Computed values

At the r2SCAN+rVV10 with HSE06 band edges level, CeO2(111) covered by NdGa2(0001) (remark: this method failed a lab check: a barrier's change between two metals on one substrate; 4f levels left out) shows an electron barrier of 0.72 eV and a hole barrier of 2.76 eV. At the r2SCAN+rVV10 with HSE06 band edges level, SrIn2P2(0001) covered by Rh(111) (remark: this method failed a lab check: a barrier's change between two metals on one substrate) shows an electron barrier of 1.09 eV and a hole barrier of -0.09 eV. According to r2SCAN+rVV10 with HSE06 band edges, TeO2(101) covered by VN(100) (remark: this method failed a lab check: a barrier's change between two metals on one substrate) has an electron barrier of 1.21 eV and a hole barrier of 2.92 eV. According to r2SCAN with HSE06 band edges, the Sc3Si5/GaAs(001) contact (remark: this method failed a lab check: a barrier's change between two contacts on one III–V crystal; this method failed a lab check: a barrier's change between two nitrides or other such compounds on Si or Ge) has an electron barrier of 0.35 eV and a hole barrier of 0.87 eV. According to r2SCAN+rVV10 with HSE06 band edges, Cd(0001) on Sc2O3(110) (bixbyite structure) has an electron barrier of 2.31 eV. According to r2SCAN+rVV10 with HSE06 band edges, Al(111) on an Al2O3(100) (β-gallia structure) substrate has an electron barrier of 2.28 eV. When Al on Al2O3 is measured, the Schottky barrier for electrons is 2 eV (passive or anodic film on its parent metal, in electrolyte, internal photoemission). According to r2SCAN+rVV10 with HSE06 band edges, Zr(0001) on a PbWO4(101) (scheelite structure) substrate (remark: the interface didn't stay intact) has an electron barrier of 1.12 eV. According to r2SCAN with HSE06 band edges, the Rh/AlAs(001) contact (remark: this method failed a lab check: a barrier's change between two contacts on one III–V crystal; this method failed a lab check: a barrier's change between two nitrides or other such compounds on Si or Ge) has an electron barrier of 1.11 eV and a hole barrier of 0.88 eV. According to r2SCAN with HSE06 band edges, Er3Si5 on Si(001) (remark: this method failed its lab check; 4f levels left out) has an electron barrier of 0.17 eV and a hole barrier of 0.95 eV. At the r2SCAN+rVV10 with HSE06 band edges level, TiCoSb(110) covered by Ag(110) (remark: this method failed a lab check: a barrier's change between two metals on one substrate) shows an electron barrier of 0.834 eV and a hole barrier of 0.566 eV. At the r2SCAN with HSE06 band edges level, the HfPd3/AlGaN2(0001) contact (remark: this method failed its lab check) shows an electron barrier of 1.96 eV and a hole barrier of 2.22 eV. According to r2SCAN+rVV10 with HSE06 band edges, the 1L-TiS3/TiTe2 interface (remark: this method failed a lab check: a barrier's change between two contacts, against spectra) has an electron barrier of 0.415 eV and a hole barrier of 0.700 eV. At the r2SCAN with HSE06 band edges level, HfSi on Si(001), with segregated Pt (remark: this method failed its lab check) shows an electron barrier of 0.67 eV and a hole barrier of 0.45 eV. At the r2SCAN+rVV10 with HSE06 band edges level, CuNbO3(110) covered by MgB2(10-10) (remark: this method failed a lab check: a barrier's change between two metals on one substrate) shows an electron barrier of 1.14 eV and a hole barrier of 1.10 eV. At the r2SCAN+rVV10 with HSE06 band edges level, Pm-3m Ni3Si(100) on I41/amd TiO2(112) (remark: this method failed a lab check: a barrier's change between two metals on one substrate) shows an electron barrier of 0.22 eV and a hole barrier of 3.38 eV. At the r2SCAN with hybrid band edges level, amorphous Si0.7Hf0.3O1.71N0.19 in contact with AlGaAs2 (remark: a learned potential made the glass; this method failed its lab check) shows an electron barrier of 2.108 eV and a hole barrier of 3.747 eV. At the r2SCAN+rVV10 with HSE06 band edges level, Ru(0001) on BaO-ended BaZrO3(001) (cubic perovskite structure) shows an electron barrier of 2.50 eV. According to r2SCAN with HSE06 band edges, the Ni2Ge/InGaP2(110) contact (remark: this method failed a lab check: a barrier's change between two contacts on one III–V crystal; this method failed a lab check: a barrier's change between two nitrides or other such compounds on Si or Ge) has an electron barrier of 0.81 eV and a hole barrier of 0.93 eV. At the r2SCAN+rVV10 with HSE06 band edges level, MgB7(001) covered by Zr2InN(0001) (remark: this method failed a lab check: a barrier's change between two metals on one substrate) shows an electron barrier of 0.62 eV and a hole barrier of 1.53 eV. According to r2SCAN with HSE06 band edges, VPt2 on GaN(10-10) (remark: this method failed its lab check) has an electron barrier of 0.82 eV and a hole barrier of 2.34 eV. According to r2SCAN+rVV10 with HSE06 band edges, NaCl(100) covered by NiAs(10-10) (remark: this method failed a lab check: a barrier's change between two metals on one substrate) has an electron barrier of 3.89 eV and a hole barrier of 2.80 eV. At the r2SCAN with HSE06 band edges level, Pd on H-terminated diamond(001) (remark: this method failed its lab check) shows an electron barrier of 4.91 eV and a hole barrier of 0.39 eV. According to r2SCAN+rVV10 with HSE06 band edges, ScTaO4(010) covered by WC(11-20) (remark: this method failed a lab check: a barrier's change between two metals on one substrate) has an electron barrier of 1.27 eV and a hole barrier of 4.52 eV. At the r2SCAN with HSE06 band edges level, the YAu/Si(001) contact (remark: this method failed its lab check) shows an electron barrier of 0.07 eV and a hole barrier of 1.05 eV. At the r2SCAN with HSE06 band edges level, the Ca/AlP(001) contact (remark: this method failed a lab check: a barrier's change between two contacts on one III–V crystal; this method failed a lab check: a barrier's change between two nitrides or other such compounds on Si or Ge) shows an electron barrier of 0.03 eV and a hole barrier of 2.22 eV. According to r2SCAN+rVV10 with HSE06 band edges, hexagonal MoS2(0001) covered by Rh(111) (remark: this method failed a lab check: a barrier's change between two metals on one substrate) has an electron barrier of 0.684 eV and a hole barrier of 0.762 eV. At the r2SCAN with HSE06 band edges level, the SrSi/Si(001) contact, with Sn segregation (remark: this method failed its lab check) shows an electron barrier of 0.41 eV and a hole barrier of 0.71 eV. According to r2SCAN with HSE06 band edges, the VN/Cd2SeTe(001) contact (remark: this method failed a lab check: a barrier's change between two contacts on one III–V crystal; this method failed a lab check: a barrier's change between two nitrides or other such compounds on Si or Ge) has an electron barrier of -0.17 eV and a hole barrier of 1.27 eV.